Computed values

WV3B8 (P6/mmm, No. 191)
functional: PBEsol+DMFT
max. long-lived d moment (PM state): 0.176 μB
maximum equal-time d-shell moment: 1.783 μB
quasiparticle mass renormalisation: 1.192

ZnK2RbCsP2 (R3m, No. 160)
functional: r²SCAN
average electron effective mass: 0.30 m₀

Si0.28125Ge0.71875/Si0.5Ge0.5 on Si(001)
functional: HSE06 + spin-orbit coupling
CBO (second layer relative to the first layer): -0.0816 eV
VBO (first layer relative to the second layer): 0.232 eV
theoretical Eg(first layer): 0.630 eV
theoretical Eg(second layer): 0.781 eV

MnZrGe, film, in (001) orientation,, slab thickness of about 14 Å, surface indexed in the ordered cell
functional: GGA-PBEsol
DOS near EF (about ±0.2 eV): 0.832 states/eV per atom
near-EF spin polarization: 1.23 %
maximum spin magnetic moment on a single atom: 1.437 μB

dimanganese phosphide (Fm-3m, No. 225), (111) face
functional: r²SCAN
electron work function: 3.10 eV

Ba3SiS5 (Pnma), holes
functional: r²SCAN + spin-orbit coupling
peak τ-scaled power factor σS²/τ at 300 K: 10 ×10¹⁰ W/(m K² s)
peak τ-scaled power factor σS²/τ at 600 K: 13 ×10¹⁰ W/(m K² s)
peak τ-scaled power factor σS²/τ at 900 K: 14 ×10¹⁰ W/(m K² s)

alpha-antimony dioxide, free holes
functional: r²SCAN + spin-orbit coupling
thermopower S with 1e+18 carriers/cm³ at 900 K: 785 uV/K
thermopower S with 1e+19 carriers/cm³ at 900 K: 586 uV/K
thermopower S with 1e+20 carriers/cm³ at 900 K: 388 uV/K
thermopower S with 1e+21 carriers/cm³ at 900 K: 193 uV/K

Ga3AlP4 (I-42m), Ga vacancy, site 4d at 0 0.5 0.25
functional: r²SCAN with HSE06 band edges
(3+/+) thermodynamic transition level above the valence band edge: 0.47 eV
(3+/+) thermodynamic transition level below the conduction band edge: 1.82 eV
(+/2-) thermodynamic transition level above the valence band edge: 1.00 eV
(+/2-) thermodynamic transition level below the conduction band edge: 1.29 eV
(2-/3-) thermodynamic transition level above the valence band edge: 1.55 eV
(2-/3-) thermodynamic transition level below the conduction band edge: 0.74 eV